Simulation summary

We ran r2SCAN meta-GGA on Be2AlF7 [C2/m] and found that its cell volume is 556.0 Å³ and its number of formula units Z is 4. We ran DFT (PBEsol) on Cu4AlGa3O8 [C2/m] and found that its cell volume (32 atoms) is 342.2 Å³. When Cr4GeC2As [P-6m2] is calculated with DFT (PBEsol), the cell volume is 86.95 Å³ and the number of formula units Z is 1. We ran DFT (PBEsol) on In3As2Sb [P31m] and found that its cell volume (12 atoms) is 363.2 Å³. When Rb4ZrTiAs4 [I222] is calculated with HSE06 hybrid DFT, the cell volume (20 atoms) is 717.0 Å³. When K3AsP2 [C2/c] is calculated with r2SCAN meta-GGA, the cell volume (24 atoms) is 793.0 Å³. We ran r²SCAN+D3(BJ) on Ti2VSSe5 [P3m1] and found that its cell volume is 187.5 Å³ and its number of atoms in the cell is 9. When Mg8Ag6AlIn [I4/mmm] is calculated with HISS, the cell volume is 613.3 Å³, the number of atoms in the cell is 32 and the volume per atom is 19.16 Å³. We ran r2SCAN meta-GGA on SrCoO6I [P312] and found that its cell volume (Z = 1) is 118.7 Å³ and its volume per atom is 13.19 Å³. We ran r²SCAN+SOC on SiGe [Fmmm] and found that its cell volume is 361.4 Å³ and its number of formula units Z is 8. When K4NiPdS4 [C2/m] is calculated with DFT (PBEsol), the cell volume (20 atoms) is 456.1 Å³ and the volume per atom is 22.80 Å³. When HfPt2S6 [R-3] is calculated with r²SCAN+D3(BJ), the cell volume (hexagonal axes) is 549.8 Å³, the number of atoms in the cell is 27 and the volume per atom is 20.36 Å³. We ran mBEEF on Mg2Au2Ga [Immm] and found that its cell volume (Z = 2) is 184.3 Å³ and its volume per atom is 18.43 Å³. When NiOs [P4/mmm] is calculated with r2SCAN meta-GGA, the cell volume is 24.64 Å³ and the number of atoms in the cell is 2. When Sn3SbAs [P6_3/mmc] is calculated with r²SCAN+rVV10, the cell volume (Z = 2) is 284.6 Å³. When Ni3Cu [Cmmm] is calculated with EAM (force field), the cell volume (Z = 2) is 92.40 Å³.